- YAlO3 (001) (orthorhombic perovskite type)–Ti (0001) interface: r2SCAN+rVV10 with HSE06 band edges electron barrier height 2.69 eV
- Sc3Si5/Si (111) interface: r2SCAN with HSE06 band edges electron barrier height 0.172 eV, hole barrier height 0.947 eV
- LiYF4 (112) (scheelite type)–Co (0001) interface: r2SCAN+rVV10 with HSE06 band edges electron barrier height 4.05 eV
- film of ZrW2 (111) on Nb2O5 (100): r2SCAN+rVV10 with HSE06 band edges (remark: this method failed a lab check: a barrier's change between two metals on one substrate) electron barrier height 0.30 eV, hole barrier height 3.81 eV
- film of Pt3Si (10-1) on cubic ZnS (110): r2SCAN+rVV10 with HSE06 band edges (remark: this method failed a lab check: a barrier's change between two metals on one substrate) electron barrier height 1.85 eV, hole barrier height 1.55 eV
- film of TiAl3 (112) on LiNbO3 (11-20): r2SCAN+rVV10 with HSE06 band edges (remark: this method failed a lab check: a barrier's change between two metals on one substrate) electron barrier height 0.731 eV, hole barrier height 4.30 eV
- film of IrSi (010) on hexagonal MoS2 (0001): r2SCAN+rVV10 with HSE06 band edges (remark: this method failed a lab check: a barrier's change between two metals on one substrate) electron barrier height 0.55 eV, hole barrier height 0.89 eV
- film of Ni (100) on SnO (001): r2SCAN+rVV10 with HSE06 band edges (remark: this method failed a lab check: a barrier's change between two metals on one substrate) electron barrier height -0.15 eV, hole barrier height 0.39 eV
- PtSi on InAs(110): r2SCAN with HSE06 band edges (remark: this method failed a lab check: a barrier's change between two contacts on one III–V crystal; this method failed a lab check: a barrier's change between two nitrides or other such compounds on Si or Ge) electron barrier height -0.585 eV, hole barrier height 0.834 eV
- film of Ba3SnO (110) on rhombohedral BaTiO3 (11-20): r2SCAN+rVV10 with HSE06 band edges (remark: this method failed a lab check: a barrier's change between two metals on one substrate) electron barrier height 0.18 eV, hole barrier height 3.48 eV
- film of IrSi (101) on ScN (100): r2SCAN+rVV10 with HSE06 band edges (remark: this method failed a lab check: a barrier's change between two metals on one substrate) electron barrier height -0.10 eV, hole barrier height 1.02 eV
- Pb(111) on Sr2TiO4(001) (K2NiF4 structure): r2SCAN+rVV10 with HSE06 band edges electron barrier height 0.90 eV
- film of NiAl (110) on BiOBr (001): r2SCAN+rVV10 with HSE06 band edges (remark: this method failed a lab check: a barrier's change between two metals on one substrate) electron barrier height -0.229 eV, hole barrier height 3.02 eV
- Ni2Ga3/In2AsP (001) interface: r2SCAN with HSE06 band edges (remark: this method failed its lab check) electron barrier height 0.07 eV, hole barrier height 0.68 eV
- film of HfSiS (001) on BaS3 (001): r2SCAN+rVV10 with HSE06 band edges (remark: this method failed a lab check: a barrier's change between two metals on one substrate) electron barrier height 0.56 eV, hole barrier height 1.89 eV
- NbS/Ge (111) interface: r2SCAN with HSE06 band edges (remark: this method failed its lab check) electron barrier height 0.25 eV, hole barrier height 0.40 eV